With r2SCAN+rVV10, we obtain for Ti₃Te₄Se₂ in P3m1 a N_3d(EF) of Ti in states/(eV·Ti atom) of 0.78, a N_5s(EF) of Te in states/(eV·Te atom) of 0.005, a N_5p(EF) of Te in states/(eV·Te atom) of 0.10 and a N_4p(EF) of Se in states/(eV·Se atom) of 0.10.

With r2SCAN+U, we obtain for SrMoSbO₆ in P3̄1c a nearest-neighbour bond length d(Mo–O) of 1.98 Å, a nearest-neighbour bond length d(Sb–O) of 1.99 Å and a nearest-neighbour bond length d(Sr–O) of 2.58 Å.

With HSE06, we obtain for PaOI₂ in R3m a magnitude of the largest Pa magnetic moment within atomic spheres of 0.69 Bohr magnetons.

With HSE06, we obtain for RbSnMoF₆ (rubidium tin molybdenum fluoride) in Imma a magnitude of the largest Mo magnetic moment within atomic spheres of 1.72 Bohr magnetons.

With r2SCAN + spin-orbit coupling, we obtain for GeSb₂Te₄ in R3m (remark: The undoped crystal's own electrons and holes change the coefficient by 10 μV/K or more up to 10¹⁹ per cm³ at 300 K, up to 10²⁰ at 600 K and up to 10²⁰ at 900 K, and the second set's often at heavier doping and lower temperature too. Those values hang on the overlap, and on giving electrons and holes the same relaxation time. r2SCAN can close a real gap. HSE06 gives these bands no gap) an undoped thermopower at 300 K with ∇T along a of 33 uV/K, an undoped thermopower at 600 K with ∇T along a of 27 uV/K, an undoped thermopower at 900 K with ∇T along a of 13 uV/K, an intrinsic Seebeck coefficient along the c axis at 300 K of 119 uV/K, an intrinsic Seebeck coefficient along the c axis at 600 K of 136 uV/K and an intrinsic Seebeck coefficient along the c axis at 900 K of 95 uV/K.

With r2SCAN, we obtain for La₆Au₂Al intermetallic in Immm a DOS at EF with SOC of 1.13 per eV per atom.

Calculations on Rb₂PtAs (rubidium platinum arsenide) in Cmcm with r2SCAN+rVV10 yield a Pt local moment of 0.15 Bohr magnetons and an As local moment of 0.11 Bohr magnetons.

With r2SCAN, we obtain for SnGeF₆ in Fm3̄m a distance to the convex hull of 51 meV per atom, a cohesive energy (E_coh) of 4.08 eV/atom, a density of 3.45 g/cm3 and a ΔHf (incl. SOC) of -2.527 eV/atom.

With r2SCAN+rVV10, we obtain for a cubic Al(111)/cubic Pd(111) stack a separation work of 5.15 J/m2, a shortest film–substrate distance of 2.51 Å and a contact potential difference (CPD) of -1.28 eV.

Calculations on Nd₃Cu₄Sn₄ intermetallic in Immm with r2SCAN yield a ρλ along the worst axis of 51.5 ×10⁻¹⁶ Ω m².

With r2SCAN+U+rVV10, we obtain for TlBiCoCl6 in P312 a conduction-band effective mass of 24.00 m0.

With r2SCAN, we obtain for CaAg3O(PO4)3 in P21/m a bulk modulus of 63.7 GPa.

With r2SCAN+U, we obtain for SrMg₁₄MnO₁₆ (strontium magnesium manganese oxide) in Pmmm a hole effective mass along the a axis of 2.8 m0 and an effective mass of holes in the b direction of 46 m0.

Calculations on KNi₂S₂ (potassium nickel sulfide) in I4/mmm with r2SCAN yield a mean net atomic charge of K from Bader analysis of 0.81 e, a mean net atomic charge of Ni from Bader analysis of 0.53 e and a mean net atomic charge of S from Bader analysis of -0.94 e.

Calculations on CuGePS in R3m (+4.5% shear deformation between [0001] and [11̄00]) with SCAN yield a theoretical bandgap energy of 0.00 eV.

Calculations on Ca2ZrTiSi2O10 in P-1 with r2SCAN yield an occupation n_2p per O atom of 5.1 and a mean energy of the filled oxygen 2p states measured from the valence band edge of -2.13 eV.